LaAl (Cmcm) was studied in MS2, where its cell volume (Z = 8) equals 415.2 Å³.
Co3Ga2In2 (R-3m) was studied in PBEsol, where its cell volume (hexagonal axes, Z = 3) equals 306.3 Å³ and its volume per atom equals 14.58 Å³.
Within PBE+D3(BJ), MoSeTe (P-3m1) is found to have a unit cell volume (Z = 2) of 131.3 Å³.
SnGe4Si (Imm2) was studied in HSE06, where its cell volume V equals 291.5 Å³ and its number of formula units Z equals 2.
Within vdW-DF-cx, KCdCO3H (P-6m2) is found to have a unit cell volume (7 atoms) of 92.75 Å³.
Nb3Ta2Mo (Amm2) was studied in PET-OMat-S (machine-learned potential), where its conventional cell volume equals 213.4 Å³, its number of formula units Z equals 2 and its volume per atom equals 17.79 Å³.
KScMnCl6 (P312) was studied in HSE06, where its unit-cell volume (Z = 1) equals 261.0 Å³.
Within rev-vdW-DF2, PtSe (R-3m) is found to have a conventional cell volume (hexagonal axes) of 238.3 Å³ and a number of atoms in the cell of 12.